{"compound": "Hg4ZnS5", "space_group": "I-4m2", "system": "-0.5% uniaxial strain along [100]", "method": "r2SCAN", "remark": "without LO-TO splitting", "highest optical phonon frequency at Γ [cm-1]": 284}
{"compound": "Bi5S8", "space_group": "F-43m", "system": "neutral Bi interstitial, 26-atom cell, Bi-rich", "method": "r2SCAN", "ΔE_f [eV]": -1.80}
{"compound": "BiPdSe", "space_group": "#198", "method": "r2SCAN, intrinsic part, bands filled at 300 K", "r2SCAN spin Hall conductivity with spin polarization parallel to the spin current [ħ/e S/cm]": 48, "spin Hall conductivity (r2SCAN) [ħ/e S/cm]": 470}
{"compound": "Ba2Pd6CuP", "space_group": "#166", "method": "r2SCAN", "ΔE_f [eV/atom]": -0.55}